## InGaZnO4 (IGZO) (P2/m), complex formed by a Ga vacancy defect and Ga-site Si, an ordered alloy
DFT-HSE06 results
remark: Si_Ga–v_Ga can rearrange into a lower defect
net spin moment (charge -2): 0 μB

## monoclinic ZrO2 (P21/c), Ca on Zr's site next to La on Zr's site
DFT-HSE06 results
remark: the host may rearrange around Ca_Zr–La_Zr(0)
net spin moment (charge 0): 1 μB

## bixbyite indium oxide (Ia-3), complex formed by In-site Mo and O-site C
DFT-HSE06 results
remark: a level of C_O–Mo_In may be missing
net spin moment (charge +3): 0 μB
net spin moment (charge +1): 0 μB

## 4H-silicon carbide, complex formed by Si-site As and Si-site As
DFT-HSE06 results
remark: a level of As_Si–As_Si(0) may be missing
net spin moment (charge 0): 0 μB